| crystal | symmetry | method | remark | result | measured |
|---|---|---|---|---|---|
| LiBO2 | No. 122 | r2SCAN | - | lattice thermal conductivity along the a axis at 300 K from the Boltzmann transport equation with r2SCAN 34.55 W/mK; BTE-calculated b-direction phonon thermal conductivity κph at 300 K in r2SCAN 34.55 W/mK; phonon thermal conductivity along the c axis at 300 K from r2SCAN Boltzmann transport calculations 37.63 W/mK; mean free path above which phonons carry half of the heat at 300 K (Boltzmann transport, r²SCAN) 71.1 nm; isotopically pure average lattice thermal conductivity at 300 K (r2SCAN, BTE) 36.79 W/mK; 4ph scattering rate Γ_4ph normalised by the total rate for heat-carrying modes at 300 K (BTE with r2SCAN force constants) 4.2 % | - |
| BeGeN2 | Pna21 | r2SCAN | - | lattice thermal conductivity along the a axis at 300 K from the Boltzmann transport equation with r2SCAN 65.23 W/mK; BTE-calculated b-direction phonon thermal conductivity κph at 300 K in r2SCAN 68.83 W/mK; phonon thermal conductivity along the c axis at 300 K from r2SCAN Boltzmann transport calculations 67.67 W/mK; mean free path above which phonons carry half of the heat at 300 K (Boltzmann transport, r²SCAN) 293.8 nm; isotopically pure average lattice thermal conductivity at 300 K (r2SCAN, BTE) 78.83 W/mK; 4ph scattering rate Γ_4ph normalised by the total rate for heat-carrying modes at 300 K (BTE with r2SCAN force constants) 1.0 % | - |
| α-Al2O3 | No. 167 | r2SCAN+rVV10 | - | lattice thermal conductivity along the a axis at 300 K from the Boltzmann transport equation with r2SCAN 36.69 W/mK; BTE-calculated b-direction phonon thermal conductivity κph at 300 K in r2SCAN 36.69 W/mK; phonon thermal conductivity along the c axis at 300 K from r2SCAN Boltzmann transport calculations 40.30 W/mK; mean free path above which phonons carry half of the heat at 300 K (Boltzmann transport, r²SCAN) 52.8 nm; isotopically pure average lattice thermal conductivity at 300 K (r2SCAN, BTE) 37.95 W/mK; 4ph scattering rate Γ_4ph normalised by the total rate for heat-carrying modes at 300 K (BTE with r2SCAN force constants) 3.2 % | thermal conductivity = 0.3 W/(cm K) (corundum, in the basal plane, 298 K), thermal conductivity = 35 W/(m K) (sapphire, single crystal, along c, 311 K, high vacuum apparatus) |
| InZn3CuS5 | No. 1 | r2SCAN | - | lattice thermal conductivity along the a axis at 300 K from the Boltzmann transport equation with r2SCAN 12.89 W/mK; BTE-calculated b-direction phonon thermal conductivity κph at 300 K in r2SCAN 11.68 W/mK; phonon thermal conductivity along the c axis at 300 K from r2SCAN Boltzmann transport calculations 11.19 W/mK; mean free path above which phonons carry half of the heat at 300 K (Boltzmann transport, r²SCAN) 262.4 nm; isotopically pure average lattice thermal conductivity at 300 K (r2SCAN, BTE) 12.07 W/mK; 4ph scattering rate Γ_4ph normalised by the total rate for heat-carrying modes at 300 K (BTE with r2SCAN force constants) 15.9 % | - |
| Cu3PSe3S | No. 8 | r2SCAN | - | lattice thermal conductivity along the a axis at 300 K from the Boltzmann transport equation with r2SCAN 2.62 W/mK; BTE-calculated b-direction phonon thermal conductivity κph at 300 K in r2SCAN 2.87 W/mK; phonon thermal conductivity along the c axis at 300 K from r2SCAN Boltzmann transport calculations 3.08 W/mK; mean free path above which phonons carry half of the heat at 300 K (Boltzmann transport, r²SCAN) 109.3 nm; isotopically pure average lattice thermal conductivity at 300 K (r2SCAN, BTE) 2.88 W/mK; 4ph scattering rate Γ_4ph normalised by the total rate for heat-carrying modes at 300 K (BTE with r2SCAN force constants) 12.4 % | - |
| K2NiF4-type ZrBa2O4 | - | r2SCAN | - | lattice thermal conductivity along the a axis at 300 K from the Boltzmann transport equation with r2SCAN 3.92 W/mK; BTE-calculated b-direction phonon thermal conductivity κph at 300 K in r2SCAN 3.92 W/mK; phonon thermal conductivity along the c axis at 300 K from r2SCAN Boltzmann transport calculations 3.03 W/mK; mean free path above which phonons carry half of the heat at 300 K (Boltzmann transport, r²SCAN) 12.0 nm; isotopically pure average lattice thermal conductivity at 300 K (r2SCAN, BTE) 3.64 W/mK; 4ph scattering rate Γ_4ph normalised by the total rate for heat-carrying modes at 300 K (BTE with r2SCAN force constants) 18.5 % | - |
| BiSb2Te3 | No. 164 | r2SCAN+rVV10 | without scattering by electrons; metallic, and in good metals electrons carry most of the heat; the lattice part leaves out scattering by electrons, so may be too high | lattice thermal conductivity along the a axis at 300 K from the Boltzmann transport equation with r2SCAN 1.92 W/mK; BTE-calculated b-direction phonon thermal conductivity κph at 300 K in r2SCAN 1.92 W/mK; phonon thermal conductivity along the c axis at 300 K from r2SCAN Boltzmann transport calculations 0.41 W/mK; isotopically pure average lattice thermal conductivity at 300 K (r2SCAN, BTE) 1.42 W/mK; phonon thermal conductivity κph in the direction where it is highest, from the Boltzmann equation with r2SCAN at 300 K 1.92 W/mK | - |
| CaSb4Te7 | No. 164 | r2SCAN+rVV10 | - | lattice thermal conductivity along the a axis at 300 K from the Boltzmann transport equation with r2SCAN 1.91 W/mK; BTE-calculated b-direction phonon thermal conductivity κph at 300 K in r2SCAN 1.91 W/mK; phonon thermal conductivity along the c axis at 300 K from r2SCAN Boltzmann transport calculations 0.49 W/mK; mean free path above which phonons carry half of the heat at 300 K (Boltzmann transport, r²SCAN) 11.5 nm; isotopically pure average lattice thermal conductivity at 300 K (r2SCAN, BTE) 1.44 W/mK; 4ph scattering rate Γ_4ph normalised by the total rate for heat-carrying modes at 300 K (BTE with r2SCAN force constants) 9.0 % | - |
| luzonite-type In0.75Ga0.25As | No. 215 | r2SCAN+rVV10 | - | lattice thermal conductivity along the a axis at 300 K from the Boltzmann transport equation with r2SCAN 18.07 W/mK; BTE-calculated b-direction phonon thermal conductivity κph at 300 K in r2SCAN 18.07 W/mK; phonon thermal conductivity along the c axis at 300 K from r2SCAN Boltzmann transport calculations 18.07 W/mK; mean free path above which phonons carry half of the heat at 300 K (Boltzmann transport, r²SCAN) 286.1 nm; isotopically pure average lattice thermal conductivity at 300 K (r2SCAN, BTE) 18.11 W/mK; 4ph scattering rate Γ_4ph normalised by the total rate for heat-carrying modes at 300 K (BTE with r2SCAN force constants) 15.0 % | In0.75Ga0.25As (alloy, F-43m): thermal conductivity = 0.08 W/(cm K) (polycrystal, 300 K) |
| Mg2BaF6 | No. 123 | r2SCAN | - | lattice thermal conductivity along the a axis at 300 K from the Boltzmann transport equation with r2SCAN 4.52 W/mK; BTE-calculated b-direction phonon thermal conductivity κph at 300 K in r2SCAN 4.52 W/mK; phonon thermal conductivity along the c axis at 300 K from r2SCAN Boltzmann transport calculations 2.23 W/mK; mean free path above which phonons carry half of the heat at 300 K (Boltzmann transport, r²SCAN) 20.2 nm; isotopically pure average lattice thermal conductivity at 300 K (r2SCAN, BTE) 3.77 W/mK; 4ph scattering rate Γ_4ph normalised by the total rate for heat-carrying modes at 300 K (BTE with r2SCAN force constants) 17.6 % | - |
| hexagonal perovskite Nb4Ba5O15 | - | r2SCAN | - | lattice thermal conductivity along the a axis at 300 K from the Boltzmann transport equation with r2SCAN 2.92 W/mK; BTE-calculated b-direction phonon thermal conductivity κph at 300 K in r2SCAN 2.92 W/mK; phonon thermal conductivity along the c axis at 300 K from r2SCAN Boltzmann transport calculations 2.04 W/mK; mean free path above which phonons carry half of the heat at 300 K (Boltzmann transport, r²SCAN) 22.7 nm; isotopically pure average lattice thermal conductivity at 300 K (r2SCAN, BTE) 2.63 W/mK; 4ph scattering rate Γ_4ph normalised by the total rate for heat-carrying modes at 300 K (BTE with r2SCAN force constants) 8.9 % | - |
| AlHg2AgTe4 | No. 121 | r2SCAN | - | lattice thermal conductivity along the a axis at 300 K from the Boltzmann transport equation with r2SCAN 0.71 W/mK; BTE-calculated b-direction phonon thermal conductivity κph at 300 K in r2SCAN 0.71 W/mK; phonon thermal conductivity along the c axis at 300 K from r2SCAN Boltzmann transport calculations 0.63 W/mK; mean free path above which phonons carry half of the heat at 300 K (Boltzmann transport, r²SCAN) 64.4 nm; isotopically pure average lattice thermal conductivity at 300 K (r2SCAN, BTE) 0.68 W/mK; 4ph scattering rate Γ_4ph normalised by the total rate for heat-carrying modes at 300 K (BTE with r2SCAN force constants) 37.0 % | - |